formula, symmetry, functional, remark, result, measured
Fe₅₆P₂₄B₂₀ glass, -, DFT (r2SCAN), a learned potential made the glass, volumetric mass density 6.35 g/cm³, -
amorphous Sn49In31Al20 oxide, -, r2SCAN+rVV10, a learned potential made the glass, volumetric mass density 6.14 g/cm³, -
NbCrPt5, P4/nmm, DFT (r2SCAN), -, crystal density 17.44 g/cm³; formation energy ΔEcp relative to the most competing phases 6 meV/atom; atomisation energy per atom 6.06 eV/atom; density of states at the Fermi level 0.54 per eV per atom, -
V₅Co, P4/mmm, DFT (r2SCAN), -, crystal density 6.873 g/cm³; mean distance to the closest neighbouring atom 2.534 angstrom; unit-cell parameter a 2.939 angstrom; cell parameter along the c axis 8.774 angstrom; average distance from the V site to its first coordination shell 2.681 angstrom, -
60ZrO₂-28.9TiO₂-11.1Al₂O₃ glass (mol%), -, r2SCAN+rVV10, a learned potential made the glass, mass per unit volume 4.805 g/cm³; modulus of elasticity in tension 144.927 GPa; average coordination number of the cations 6.062; mean bond distance 2.044 angstrom; formation energy -3.491 eV/atom, -
amorphous Ti49Ge39Si12 oxide, -, r2SCAN+rVV10, a learned potential made the glass, mass per unit volume 3.526 g/cm³; modulus of elasticity in tension 66.013 GPa; average coordination number of the cations 4.520; mean bond distance 1.801 angstrom; formation energy -2.607 eV/atom, -
61SiO₂-18.8Al₂O₃-11Li₂O-9.1BaO glass (mol%), -, r2SCAN+rVV10, a learned potential made the glass, volumetric mass density 2.84 g/cm³, -
FeMnS₃, P2₁/m, DFT (PBEsol), -, crystal density 4.849 g/cm³; mean distance to the closest neighbouring atom 2.232 angstrom; unit-cell parameter a 5.688 angstrom; unit-cell edge length b 3.233 angstrom; cell parameter along the c axis 7.870 angstrom; interaxial angle β in the conventional cell 101.7 °, -
Si₀.₅₇Ba₀.₃₃Al₀.₁O₁.₂₆N₀.₂₄ glass, -, r2SCAN+rVV10, a learned potential made the glass, volumetric mass density 3.74 g/cm³, -
Al₈AsPS₄, Amm2, DFT (r2SCAN), -, crystal density 2.607 g/cm³; mean distance to the closest neighbouring atom 2.378 angstrom; unit-cell parameter a 13.38 angstrom; unit-cell edge length b 3.485 angstrom; cell parameter along the c axis 12.29 angstrom; average distance from the Al site to its first coordination shell 2.609 angstrom, -
B3 beryllium sulfide, -, r2SCAN+rVV10, -, crystal density 2.38 g/cm³; formation energy ΔEcp relative to the most competing phases -1237 meV/atom; atomisation energy per atom 4.72 eV/atom, "density 2.36 g/cm³ (cubic, 298 K), cohesive energy 200 kcal/mol (four-coordinate structure)"
YB2C2, P4/mbm, DFT (r2SCAN), -, crystal density 4.39 g/cm³; formation energy ΔEcp relative to the most competing phases -48 meV/atom; atomisation energy per atom 6.88 eV/atom; density of states at the Fermi level 0.18 per eV per atom, -
CaWF₆, R3̄, r2SCAN+U, elastically unstable, crystal density 4.23 g/cm³, -
FeCo₆, C2/m, r2SCAN+rVV10, -, crystal density 8.87 g/cm³; atomisation energy per atom 5.02 eV/atom; density of states at the Fermi level 0.85 per eV per atom, -
LiLa2Ir4Ge3, P-4m2, DFT (r2SCAN), -, crystal density 11.47 g/cm³; formation energy ΔEcp relative to the most competing phases -5 meV/atom; atomisation energy per atom 5.77 eV/atom; density of states at the Fermi level 0.47 per eV per atom, -
Lu₂In₃P₅, R3m, r2SCAN+rVV10, -, crystal density 5.90 g/cm³; formation energy ΔEcp relative to the most competing phases 156 meV/atom; atomisation energy per atom 4.26 eV/atom, -
SrSn₃F₁₂, P2₁, DFT (r2SCAN), -, crystal density 4.28 g/cm³; formation energy ΔEcp relative to the most competing phases 11 meV/atom; atomisation energy per atom 4.34 eV/atom, -
MnAlB4, Pbam, DFT (r2SCAN), -, crystal density 4.12 g/cm³; formation energy ΔEcp relative to the most competing phases 135 meV/atom; atomisation energy per atom 5.34 eV/atom; density of states at the Fermi level 0.15 per eV per atom, -
ZnNbF₆, Pnma, r2SCAN+rVV10, -, crystal density 4.95 g/cm³; formation energy ΔEcp relative to the most competing phases 22 meV/atom; atomisation energy per atom 4.74 eV/atom, -
Pd2Au2MoTe5, P312, r2SCAN+rVV10, -, crystal density 9.31 g/cm³; formation energy ΔEcp relative to the most competing phases 123 meV/atom; atomisation energy per atom 3.65 eV/atom; density of states at the Fermi level 0.43 per eV per atom, -
troilite (FeS), P-62c, r2SCAN+rVV10, -, crystal density 4.92 g/cm³; formation energy ΔEcp relative to the most competing phases -28 meV/atom; atomisation energy per atom 4.53 eV/atom, "density 4.7 g/cm³ (troilite, specific gravity of mineral); FeS (phase not stated): cohesive energy 792 kJ/mol (heats of formation)"
Co3FeSe4, Cm, DFT (r2SCAN), -, crystal density 5.41 g/cm³, -
LaZnPO, P4/nmm, DFT (r2SCAN), -, crystal density 5.75 g/cm³; formation energy ΔEcp relative to the most competing phases -111 meV/atom; atomisation energy per atom 5.00 eV/atom, -
Gd₂HfN₂S₂, I4/mmm, DFT (PBEsol), -, crystal density 8.126 g/cm³; mean distance to the closest neighbouring atom 2.367 angstrom; unit-cell parameter a 4.135 angstrom; cell parameter along the c axis 13.98 angstrom; ⟨d⟩ from the Gd site to its 14 NNs 3.021 angstrom, -